Computed values

- SrHCl in P4/nmm, holes in the valence band: HSE06 with spin–orbit coupling (remark: The holes are so heavy that they may hop rather than move in bands, which the calculation assumes) Seebeck coefficient (1e+18 cm⁻³ doping, 900 K) 840 μV K⁻¹, Seebeck coefficient (1e+19 cm⁻³ doping, 900 K) 641 μV K⁻¹, Seebeck coefficient (1e+20 cm⁻³ doping, 900 K) 442 μV K⁻¹, Seebeck coefficient (1e+21 cm⁻³ doping, 900 K) 241 μV K⁻¹
- SbSeI in Pnma, CB electrons: HSE06 with spin–orbit coupling Seebeck coefficient (1e+18 cm⁻³ doping, 900 K) -628 μV K⁻¹, Seebeck coefficient (1e+19 cm⁻³ doping, 900 K) -430 μV K⁻¹, Seebeck coefficient (1e+20 cm⁻³ doping, 900 K) -235 μV K⁻¹, Seebeck coefficient (1e+21 cm⁻³ doping, 900 K) -67 μV K⁻¹
- Ti<sub>3</sub>GaC<sub>2</sub> MAX phase, holes in the valence band: r²SCAN with spin–orbit coupling (remark: The undoped crystal's own electrons and holes change the coefficient by 10 μV/K or more up to 10²¹ per cm³ at 300 K, up to 10²¹ at 600 K and up to 10²¹ at 900 K, and the second set's often at heavier doping and lower temperature too. Those values hang on the overlap, and on giving electrons and holes the same relaxation time. r2SCAN can close a real gap. HSE06 gives these bands no gap) Seebeck coefficient (1e+18 cm⁻³ doping, 900 K) 26 μV K⁻¹, Seebeck coefficient (1e+19 cm⁻³ doping, 900 K) 26 μV K⁻¹, Seebeck coefficient (1e+20 cm⁻³ doping, 900 K) 26 μV K⁻¹, Seebeck coefficient (1e+21 cm⁻³ doping, 900 K) 25 μV K⁻¹
- TiRuSi in Pnma, holes in the valence band: HSE06 with spin–orbit coupling Seebeck coefficient (1e+18 cm⁻³ doping, 900 K) -8 μV K⁻¹, Seebeck coefficient (1e+19 cm⁻³ doping, 900 K) -6 μV K⁻¹, Seebeck coefficient (1e+20 cm⁻³ doping, 900 K) 6 μV K⁻¹, Seebeck coefficient (1e+21 cm⁻³ doping, 900 K) 62 μV K⁻¹
- TbAuSn in P63mc, electrons: r²SCAN with spin–orbit coupling (remark: The undoped crystal's own electrons and holes change the coefficient by 10 μV/K or more up to 10²¹ per cm³ at 300 K, up to 10²¹ at 600 K and up to 10²¹ at 900 K, and the second set's often at heavier doping and lower temperature too. Those values hang on the overlap, and on giving electrons and holes the same relaxation time. r2SCAN can close a real gap. In the DFT code and without spin-orbit coupling, HSE06 gives these bands no gap) Seebeck coefficient (1e+18 cm⁻³ doping, 900 K) -21 μV K⁻¹, Seebeck coefficient (1e+19 cm⁻³ doping, 900 K) -21 μV K⁻¹, Seebeck coefficient (1e+20 cm⁻³ doping, 900 K) -27 μV K⁻¹, Seebeck coefficient (1e+21 cm⁻³ doping, 900 K) -57 μV K⁻¹
- Cu<sub>2</sub>AlBS<sub>4</sub> in I-4, holes in the valence band: r²SCAN with spin–orbit coupling Seebeck coefficient (1e+18 cm⁻³ doping, 900 K) 814 μV K⁻¹, Seebeck coefficient (1e+19 cm⁻³ doping, 900 K) 616 μV K⁻¹, Seebeck coefficient (1e+20 cm⁻³ doping, 900 K) 418 μV K⁻¹, Seebeck coefficient (1e+21 cm⁻³ doping, 900 K) 226 μV K⁻¹
- SrBi<sub>2</sub>ZrO<sub>6</sub> in R3, CB electrons: HSE06 with spin–orbit coupling Seebeck coefficient (1e+18 cm⁻³ doping, 900 K) -719 μV K⁻¹, Seebeck coefficient (1e+19 cm⁻³ doping, 900 K) -521 μV K⁻¹, Seebeck coefficient (1e+20 cm⁻³ doping, 900 K) -324 μV K⁻¹, Seebeck coefficient (1e+21 cm⁻³ doping, 900 K) -134 μV K⁻¹
- ScIn<sub>3</sub>S<sub>6</sub> in R3, holes in the valence band: HSE06 with spin–orbit coupling Seebeck coefficient (1e+18 cm⁻³ doping, 900 K) 791 μV K⁻¹, Seebeck coefficient (1e+19 cm⁻³ doping, 900 K) 592 μV K⁻¹, Seebeck coefficient (1e+20 cm⁻³ doping, 900 K) 395 μV K⁻¹, Seebeck coefficient (1e+21 cm⁻³ doping, 900 K) 204 μV K⁻¹
- HoP in Fm-3m, electrons: r²SCAN with spin–orbit coupling (remark: The undoped crystal's own electrons and holes change the coefficient by 10 μV/K or more up to 10²⁰ per cm³ at 300 K, up to 10²⁰ at 600 K and up to 10²¹ at 900 K, and the second set's often at heavier doping and lower temperature too. Those values hang on the overlap, and on giving electrons and holes the same relaxation time. r2SCAN can close a real gap. In the DFT code and without spin-orbit coupling, HSE06 gives these bands no gap) Seebeck coefficient (1e+18 cm⁻³ doping, 900 K) -13 μV K⁻¹, Seebeck coefficient (1e+19 cm⁻³ doping, 900 K) -13 μV K⁻¹, Seebeck coefficient (1e+20 cm⁻³ doping, 900 K) -17 μV K⁻¹, Seebeck coefficient (1e+21 cm⁻³ doping, 900 K) -37 μV K⁻¹
- Ca<sub>5</sub>(BO<sub>3</sub>)<sub>3</sub>F in Cm, CB electrons: HSE06 with spin–orbit coupling Seebeck coefficient (1e+18 cm⁻³ doping, 900 K) -565 μV K⁻¹, Seebeck coefficient (1e+19 cm⁻³ doping, 900 K) -368 μV K⁻¹, Seebeck coefficient (1e+20 cm⁻³ doping, 900 K) -181 μV K⁻¹, Seebeck coefficient (1e+21 cm⁻³ doping, 900 K) -41 μV K⁻¹
- NaLiSe in Pnma, holes in the valence band: HSE06 with spin–orbit coupling Seebeck coefficient (1e+18 cm⁻³ doping, 900 K) 721 μV K⁻¹, Seebeck coefficient (1e+19 cm⁻³ doping, 900 K) 523 μV K⁻¹, Seebeck coefficient (1e+20 cm⁻³ doping, 900 K) 328 μV K⁻¹, Seebeck coefficient (1e+21 cm⁻³ doping, 900 K) 152 μV K⁻¹
- K<sub>3</sub>ZnH<sub>5</sub> in I4/mcm, CB electrons: HSE06 with spin–orbit coupling Seebeck coefficient (1e+18 cm⁻³ doping, 900 K) -704 μV K⁻¹, Seebeck coefficient (1e+19 cm⁻³ doping, 900 K) -506 μV K⁻¹, Seebeck coefficient (1e+20 cm⁻³ doping, 900 K) -309 μV K⁻¹, Seebeck coefficient (1e+21 cm⁻³ doping, 900 K) -131 μV K⁻¹
- Au<sub>3</sub>NbTe<sub>2</sub>Se<sub>2</sub> in Cmm2, CB electrons: HSE06 with spin–orbit coupling Seebeck coefficient (1e+18 cm⁻³ doping, 900 K) -764 μV K⁻¹, Seebeck coefficient (1e+19 cm⁻³ doping, 900 K) -567 μV K⁻¹, Seebeck coefficient (1e+20 cm⁻³ doping, 900 K) -370 μV K⁻¹, Seebeck coefficient (1e+21 cm⁻³ doping, 900 K) -181 μV K⁻¹
- Bi<sub>12</sub>GeO<sub>20</sub> in I23, holes in the valence band: r²SCAN with spin–orbit coupling Seebeck coefficient (1e+18 cm⁻³ doping, 900 K) 770 μV K⁻¹, Seebeck coefficient (1e+19 cm⁻³ doping, 900 K) 571 μV K⁻¹, Seebeck coefficient (1e+20 cm⁻³ doping, 900 K) 374 μV K⁻¹, Seebeck coefficient (1e+21 cm⁻³ doping, 900 K) 183 μV K⁻¹
- Ba<sub>3</sub>In<sub>2</sub>O<sub>6</sub> in I4/mmm, CB electrons: HSE06 with spin–orbit coupling Seebeck coefficient (1e+18 cm⁻³ doping, 900 K) -534 μV K⁻¹, Seebeck coefficient (1e+19 cm⁻³ doping, 900 K) -338 μV K⁻¹, Seebeck coefficient (1e+20 cm⁻³ doping, 900 K) -155 μV K⁻¹
- orthorhombic Sc<sub>2</sub>Mo<sub>3</sub>O<sub>12</sub>, holes in the valence band: r²SCAN with spin–orbit coupling (remark: The holes are so heavy that they may hop rather than move in bands, which the calculation assumes) Seebeck coefficient (1e+18 cm⁻³ doping, 900 K) 847 μV K⁻¹, Seebeck coefficient (1e+19 cm⁻³ doping, 900 K) 649 μV K⁻¹, Seebeck coefficient (1e+20 cm⁻³ doping, 900 K) 451 μV K⁻¹, Seebeck coefficient (1e+21 cm⁻³ doping, 900 K) 255 μV K⁻¹
- LaTeCl in P4/nmm, electrons: HSE06 with spin–orbit coupling Seebeck coefficient (1e+18 cm⁻³ doping, 900 K) -487 μV K⁻¹, Seebeck coefficient (1e+19 cm⁻³ doping, 900 K) -323 μV K⁻¹, Seebeck coefficient (1e+20 cm⁻³ doping, 900 K) -143 μV K⁻¹
- Sr<sub>3</sub>GaP<sub>3</sub> in Cmce, holes in the valence band: HSE06 with spin–orbit coupling Seebeck coefficient (1e+18 cm⁻³ doping, 900 K) 697 μV K⁻¹, Seebeck coefficient (1e+19 cm⁻³ doping, 900 K) 501 μV K⁻¹, Seebeck coefficient (1e+20 cm⁻³ doping, 900 K) 308 μV K⁻¹, Seebeck coefficient (1e+21 cm⁻³ doping, 900 K) 138 μV K⁻¹
- ErAgPb in P-62m, electrons: HSE06 Seebeck coefficient (1e+18 cm⁻³ doping, 900 K) -4 μV K⁻¹, Seebeck coefficient (1e+19 cm⁻³ doping, 900 K) -5 μV K⁻¹, Seebeck coefficient (1e+20 cm⁻³ doping, 900 K) -9 μV K⁻¹, Seebeck coefficient (1e+21 cm⁻³ doping, 900 K) -22 μV K⁻¹
- In2Se3 in Imm2, electrons: r²SCAN with spin–orbit coupling (remark: The undoped crystal's own electrons and holes change the coefficient by 10 μV/K or more up to 10¹⁸ per cm³ at 900 K, and the second set's often at heavier doping and lower temperature too. Those values hang on the gap, and on giving electrons and holes the same relaxation time. r2SCAN usually makes a gap too narrow. HSE06 gives these bands a gap of 1.14 eV) Seebeck coefficient (1e+18 cm⁻³ doping, 900 K) -324 μV K⁻¹, Seebeck coefficient (1e+19 cm⁻³ doping, 900 K) -207 μV K⁻¹, Seebeck coefficient (1e+20 cm⁻³ doping, 900 K) -78 μV K⁻¹
- Mg<sub>2</sub>ZnO<sub>3</sub> in P-3m1, holes in the valence band: r²SCAN with spin–orbit coupling Seebeck coefficient (1e+18 cm⁻³ doping, 900 K) 885 μV K⁻¹, Seebeck coefficient (1e+19 cm⁻³ doping, 900 K) 687 μV K⁻¹, Seebeck coefficient (1e+20 cm⁻³ doping, 900 K) 490 μV K⁻¹, Seebeck coefficient (1e+21 cm⁻³ doping, 900 K) 298 μV K⁻¹
- HfTi2Ni2Pd2As4 in Pm, electrons: r²SCAN with spin–orbit coupling (remark: The undoped crystal's own electrons and holes change the coefficient by 10 μV/K or more up to 10²¹ per cm³ at 300 K, up to 10²¹ at 600 K and up to 10²¹ at 900 K, and the second set's often at heavier doping and lower temperature too. Those values, of which some even have their sign reversed, hang on the overlap, and on giving electrons and holes the same relaxation time. r2SCAN can close a real gap. HSE06 gives these bands no gap) Seebeck coefficient (1e+18 cm⁻³ doping, 900 K) 7 μV K⁻¹, Seebeck coefficient (1e+19 cm⁻³ doping, 900 K) 6 μV K⁻¹, Seebeck coefficient (1e+20 cm⁻³ doping, 900 K) 3 μV K⁻¹, Seebeck coefficient (1e+21 cm⁻³ doping, 900 K) -32 μV K⁻¹
- Ba<sub>2</sub>Cu<sub>2</sub>TeSF<sub>2</sub> in P4mm, CB electrons: HSE06 with spin–orbit coupling Seebeck coefficient (1e+18 cm⁻³ doping, 900 K) -568 μV K⁻¹, Seebeck coefficient (1e+19 cm⁻³ doping, 900 K) -372 μV K⁻¹, Seebeck coefficient (1e+20 cm⁻³ doping, 900 K) -196 μV K⁻¹, Seebeck coefficient (1e+21 cm⁻³ doping, 900 K) -103 μV K⁻¹
- C<sub>10</sub>H<sub>14</sub>B<sub>2</sub>CdCl<sub>4</sub>N<sub>2</sub>O<sub>4</sub> in P-1, holes in the valence band: r²SCAN with spin–orbit coupling Seebeck coefficient (1e+18 cm⁻³ doping, 900 K) 769 μV K⁻¹, Seebeck coefficient (1e+19 cm⁻³ doping, 900 K) 570 μV K⁻¹, Seebeck coefficient (1e+20 cm⁻³ doping, 900 K) 371 μV K⁻¹, Seebeck coefficient (1e+21 cm⁻³ doping, 900 K) 167 μV K⁻¹
- HoP<sub>5</sub> in P2<sub>1</sub>/m, holes in the valence band: HSE06 Seebeck coefficient (1e+18 cm⁻³ doping, 900 K) 15 μV K⁻¹, Seebeck coefficient (1e+19 cm⁻³ doping, 900 K) 411 μV K⁻¹, Seebeck coefficient (1e+20 cm⁻³ doping, 900 K) 259 μV K⁻¹, Seebeck coefficient (1e+21 cm⁻³ doping, 900 K) 120 μV K⁻¹
- orthorhombic PdS<sub>2</sub> in Pbca, holes in the valence band: r²SCAN with spin–orbit coupling (remark: The undoped crystal's own electrons and holes change the coefficient by 10 μV/K or more up to 10¹⁹ per cm³ at 300 K, up to 10²⁰ at 600 K and up to 10²⁰ at 900 K, and the second set's often at heavier doping and lower temperature too. Those values, of which some even have their sign reversed, hang on the gap, and on giving electrons and holes the same relaxation time. r2SCAN usually makes a gap too narrow. HSE06 gives these bands a gap of 0.86 eV) Seebeck coefficient (1e+18 cm⁻³ doping, 900 K) -21 μV K⁻¹, Seebeck coefficient (1e+19 cm⁻³ doping, 900 K) -14 μV K⁻¹, Seebeck coefficient (1e+20 cm⁻³ doping, 900 K) 51 μV K⁻¹, Seebeck coefficient (1e+21 cm⁻³ doping, 900 K) 75 μV K⁻¹
- α-Bi<sub>2</sub>O<sub>2</sub>(SeO<sub>3</sub>) in Aem2, holes in the valence band: HSE06 with spin–orbit coupling Seebeck coefficient (1e+18 cm⁻³ doping, 900 K) 719 μV K⁻¹, Seebeck coefficient (1e+19 cm⁻³ doping, 900 K) 521 μV K⁻¹, Seebeck coefficient (1e+20 cm⁻³ doping, 900 K) 323 μV K⁻¹, Seebeck coefficient (1e+21 cm⁻³ doping, 900 K) 131 μV K⁻¹
- In2BP3O12 in P63/m, electrons: HSE06 with spin–orbit coupling Seebeck coefficient (1e+18 cm⁻³ doping, 900 K) -563 μV K⁻¹, Seebeck coefficient (1e+19 cm⁻³ doping, 900 K) -366 μV K⁻¹, Seebeck coefficient (1e+20 cm⁻³ doping, 900 K) -180 μV K⁻¹
- Sr<sub>3</sub>ScRhO<sub>6</sub> in R-3c, holes in the valence band: HSE06 with spin–orbit coupling Seebeck coefficient (1e+18 cm⁻³ doping, 900 K) 798 μV K⁻¹, Seebeck coefficient (1e+19 cm⁻³ doping, 900 K) 599 μV K⁻¹, Seebeck coefficient (1e+20 cm⁻³ doping, 900 K) 401 μV K⁻¹, Seebeck coefficient (1e+21 cm⁻³ doping, 900 K) 208 μV K⁻¹
- Pd(SO<sub>4</sub>)<sub>2</sub> in C2/m, holes in the valence band: r²SCAN with spin–orbit coupling (remark: The undoped crystal's own electrons and holes change the coefficient by 10 μV/K or more up to 10¹⁸ per cm³ at 900 K, and the second set's often at heavier doping and lower temperature too. Those values hang on the gap, and on giving electrons and holes the same relaxation time. r2SCAN usually makes a gap too narrow. HSE06 gives these bands a gap of 2.83 eV; The holes are so heavy that they may hop rather than move in bands, which the calculation assumes) Seebeck coefficient (1e+18 cm⁻³ doping, 900 K) 839 μV K⁻¹, Seebeck coefficient (1e+19 cm⁻³ doping, 900 K) 654 μV K⁻¹, Seebeck coefficient (1e+20 cm⁻³ doping, 900 K) 456 μV K⁻¹, Seebeck coefficient (1e+21 cm⁻³ doping, 900 K) 256 μV K⁻¹
- Ag<sub>3</sub>In(AsO<sub>4</sub>)<sub>2</sub> in C2/m, CB electrons: r²SCAN with spin–orbit coupling (remark: The undoped crystal's own electrons and holes change the coefficient by 10 μV/K or more up to 10¹⁸ per cm³ at 900 K, and the second set's often at heavier doping and lower temperature too. Those values hang on the gap, and on giving electrons and holes the same relaxation time. r2SCAN usually makes a gap too narrow. HSE06 gives these bands a gap of 2.00 eV) Seebeck coefficient (1e+18 cm⁻³ doping, 900 K) -415 μV K⁻¹, Seebeck coefficient (1e+19 cm⁻³ doping, 900 K) -290 μV K⁻¹, Seebeck coefficient (1e+20 cm⁻³ doping, 900 K) -120 μV K⁻¹
- BaCl<sub>2</sub>·2H<sub>2</sub>O in P2<sub>1</sub>/c, holes in the valence band: r²SCAN with spin–orbit coupling (remark: The holes are so heavy that they may hop rather than move in bands, which the calculation assumes) Seebeck coefficient (1e+18 cm⁻³ doping, 900 K) 830 μV K⁻¹, Seebeck coefficient (1e+19 cm⁻³ doping, 900 K) 632 μV K⁻¹, Seebeck coefficient (1e+20 cm⁻³ doping, 900 K) 434 μV K⁻¹, Seebeck coefficient (1e+21 cm⁻³ doping, 900 K) 239 μV K⁻¹